DFT results

- C14H17N3O4 (P-1, No. 2): r²SCAN+rVV10 mean atoms-in-molecules (AIM) charge on C 0.29 e, mean atoms-in-molecules (AIM) charge on H 0.23 e, mean atoms-in-molecules (AIM) charge on O -1.23 e, mean atoms-in-molecules (AIM) charge on N -1.00 e
- VCoMg14O16 (Pmmm, No. 47): r²SCAN+U electron occupation of the 3d subshell per cobalt atom 7.2, Co 3d-band center vs. VBM (occupied states) -4.47 eV, electron occupation of the 3d subshell per vanadium atom 3.6, V 3d-band center vs. VBM (occupied states) -1.16 eV, electron occupation of the 2p subshell per oxygen atom 5.5, O 2p-band center vs. VBM (occupied states) -4.97 eV
- InSc2N3 (Immm, No. 71), +1% strain applied along the [100] axis: DFT (r2SCAN) first-shell Sc bond distance (max.) 2.296 Å, avg. transverse strain εT -0.204 %
- HfAsSb (P4/nmm): TM density of electronic states g(E) within roughly 0.2 eV on either side of the Fermi level 0.329 states/eV per atom